DFT results

## tetragonal Cd₃BeSe₄ (I-42m, No. 121), temperature: 300
Boltzmann equation in the hybrid HSE06 results
directionally averaged HSE06 κL at 300 K: 5.7 W/(m·K)
smallest principal value of the HSE06 BTE lattice thermal conductivity tensor at 300 K: 5.29 W/(m·K)
ratio of largest to smallest principal lattice thermal conductivity at 300 K from the phonon Boltzmann equation at the HSE06 level: 1.10
average fractional linewidth Γ/ω at T = 300 K from the HSE06 phonon BTE: 0.99 %
fractional contribution of the wave-like channel to κph at T = 300 K (BTE, HSE06 force constants): 1.71 %